Computed values

r2SCAN predicts that Y4MnGa12 (Im-3m, no. 229) has a states at the Fermi level per eV per atom of its element (Y 4d) of 0.32, a states at the Fermi level per eV per atom of its element (Mn 3d) of 0.42, a states at the Fermi level per eV per atom of its element (Ga 4s) of 0.054 and a states at the Fermi level per eV per atom of its element (Ga 4p) of 0.16.
r2SCAN predicts that YCu11Si (C2/m, no. 12) has a states at the Fermi level per eV per atom of its element (Y 4d) of 0.81, a states at the Fermi level per eV per atom of its element (Cu 3d) of 0.098 and a states at the Fermi level per eV per atom of its element (Si 3p) of 0.38.